Calculated properties

Q: What does HSEsol give for Nb2CrMn in Fm-3m?
A: The calculated E_gap is 0.00 eV.

Q: What does r2SCAN with HSE06 band edges give for crystalline AlW on amorphous HfO2 (remark: a learned potential made the glass; doubtful)?
A: The Schottky barrier Φ_p is 4.223 eV.